Calculated properties

[r2SCAN meta-GGA] Ni8PdS8 (space group Fm-3m): imaginary part of the interband dielectric function at 0.5 eV = 82, imaginary part of the interband dielectric function at 0.75 eV = 24, imaginary part of the interband dielectric function at 1 eV = 10, imaginary part of the interband dielectric function at 1.25 eV = 11, imaginary part of the interband dielectric function at 1.5 eV = 14, imaginary part of the interband dielectric function at 2 eV = 15
[r2SCAN+rVV10] Sr₂LaSe₃ (space group P-3m1): imaginary part of the interband dielectric function at 3 eV = 0.28, imaginary part of the interband dielectric function at 5 eV = 6.8